DFT results

As measured, Cr2O3 (R-3c) has a bulk modulus of 238 GPa (corundum type, Birch-Murnaghan fit, K' fixed at 4). Within DFT-LDA, rhombohedral Cr₂O₃ (R-3c) is found to have a bulk modulus K of 227 GPa.
PdPt2Ge4 (C2/m) was studied in r2SCAN meta-GGA, where its ⟨q_Bader⟩(Pd) equals -0.39 e, its ⟨q_Bader⟩(Pt) equals -0.78 e and its ⟨q_Bader⟩(Ge) equals 0.49 e.